Simulation summary

Mg2AtBr3 (space group P-3m1) by r²SCAN+rVV10 shifted to the HSE06 gap => refractive index at 589 nm (across c) 2.00, refractive index at 589 nm (along c) 1.98